Computed values

When MnTi5S10 (P-3m1) is calculated with r2SCAN+rVV10, the magnetic moment is 0.19 μB/atom.
We ran LDA on OsCu₅AgBe₃ (P4mm, No. 99) and found that its magnetic moment is 0.00 μB/atom.
When Mn₃Sn (Fm3̄m, No. 225) is calculated with HSE06 (remark: not the ground state), the magnetic moment is 3.10 μB/atom.
When Np₂SbO₂ (I4/mmm, No. 139) is calculated with r2SCAN+rVV10, the magnetic moment is 0.00 μB/atom.
When Mg₃PN (R3̄, No. 148) is calculated with HSE06+D3, the magnetic moment is 0.00 μB/atom.
We ran r2SCAN on NaNpS₂ (I4₁/amd, No. 141) and found that its magnetic moment is 1.00 μB/atom.
We ran r2SCAN on Ra₂SrNpO₆ (P2₁/c, No. 14) and found that its magnetic moment is 0.00 μB/atom.
When ordered Mg₀.₅Zn₀.₅S (P4̄m2, No. 115) is calculated with HSE06, the magnetic moment is 0.00 μB/atom.